At the r²SCAN level, La₂RhCu₃Ge₄ (P4̄m2, no. 115) shows a principal EFG component Vzz at the La site of -2.41 ×10²¹ V/m², an electric field gradient asymmetry η at the lanthanum nucleus of 0.15, a La quadrupolar coupling constant CQ (absolute value) of 12.0 MHz, a highest NQR transition frequency for La of 2.57 MHz, a principal EFG component Vzz at the Rh site of -2.94 ×10²¹ V/m² and an electric field gradient asymmetry η at the rhodium nucleus of 0.00.
At the r2SCAN+rVV10 level, KOsONCl₅ (P2₁/m, no. 11) shows a principal EFG component Vzz at the K site of 0.67 ×10²¹ V/m², an electric field gradient asymmetry η at the potassium nucleus of 0.35, a K quadrupolar coupling constant CQ (absolute value) of 0.980 MHz, a highest NQR transition frequency for K of 0.500 MHz, a principal EFG component Vzz at the O site of 8.30 ×10²¹ V/m² and an electric field gradient asymmetry η at the oxygen nucleus of 0.03.